Calculated properties

Bi$_{2}$Te$_{2}$Se/BiBrTe vdW heterojunction by r2SCAN+rVV10 -> binding energy 12.6 meV/Å², spacing 3.65 Å, interface dipole 0.0248 eV
ZrS2 on WS2 by r2SCAN+rVV10 -> binding energy 15.7 meV/Å², spacing 3.38 Å, interface dipole 0.0295 eV
BiTeBr/WSe$_{2}$ vdW heterojunction by r2SCAN+rVV10 (remark: unreliable, as it has next to no gap) -> binding energy 12.75 meV/Å², spacing 3.488 Å
SnO/HfSSe vdW heterojunction by r2SCAN+rVV10 -> binding energy 12.0 meV/Å², spacing 3.80 Å, interface dipole -0.161 eV
MoSe$_{2}$/GaS vdW heterojunction by r2SCAN+rVV10 -> binding energy 14.68 meV/Å², spacing 3.512 Å, interface dipole 0.038 eV
HfS$_{3}$/MoSi$_{2}$N$_{4}$ vdW heterojunction by r2SCAN+rVV10 -> binding energy 19.50 meV/Å², spacing 3.292 Å, interface dipole 0.062 eV
WSe$_{2}$/GaSe vdW heterojunction by r2SCAN+rVV10 -> binding energy 14.6 meV/Å², spacing 3.54 Å, interface dipole 0.00941 eV
WTeS on In2Se3-oct by r2SCAN+rVV10 -> binding energy 15.89 meV/Å², spacing 3.336 Å, interface dipole -0.207 eV